First-principles data

| crystal | symmetry | system | method | remark | result |
|---|---|---|---|---|---|
| Sr2NaKCl6 | R3, rhombohedral | (10-10) biaxial strain, ε = -0.8% | hybrid DFT (HSE06) | - | cell volume per atom 31.4 A^3/atom |
| Zr6NiSn2H10 | P-62c | - | DFT (r2SCAN) | - | ωp 1.55 eV; RMS Fermi velocity 1.65 ×10⁵ m/s; figure of merit ρ0λ 36.5 ×10⁻¹⁶ Ω m²; ħω_p,min 1.51 eV; maximum plasma frequency 1.63 eV; product of resistivity and electron mean free path along the most favourable axis 33.0 ×10⁻¹⁶ Ω m² |
| FeLu2C4 | Ibam, orthorhombic | - | DFT (r2SCAN) | - | stiffness coefficient c44 61.1 GPa; stiffness coefficient c55 82.6 GPa; stiffness coefficient c66 46.5 GPa |
| Sn2PtS3Se3 | P3m1 | -1.6% biaxial strain in the (0001) plane | HSE06+D3 | - | lattice parameter along the a axis 3.628 Å; c 18.05 Å; ρ_calc 6.181 g/cm^3; average nearest-neighbor distance ⟨dNN⟩ 2.533 Å; distance from selenium to the closest atom in its first coordination shell 2.470 Å; longest Se bond length in the first coordination shell 2.649 Å |
| Al6PtTb2Si4 | R-3m, rhombohedral | - | DFT (r2SCAN) | - | resistivity × MFP, worst axis 87.4 ×10⁻¹⁶ Ω m² |
| Al2GaKBr8 | R-3, rhombohedral | - | hybrid DFT (HSE06) | - | computed smallest direct gap 4.78 eV; computed Eg (with SOC) 4.60 eV |
| Al6Fe | Cmcm, orthorhombic | O(i) defect | DFT (r2SCAN) | with a doubt in its output | Eb of one added O atom 4.18 eV |
| Y2LaN3 | C2/m, monoclinic | - | r²SCAN shifted to the HSE06 gap | - | refractive index n (λ → ∞) 2.98; high-frequency dielectric constant ε∞ 8.89; refractive index at 589 nm 2.82; long-wavelength Δn 0.021; birefringence (λ = 589 nm) 0.033; E_onset (direct absorption, α = 1/μm) 1.19 eV |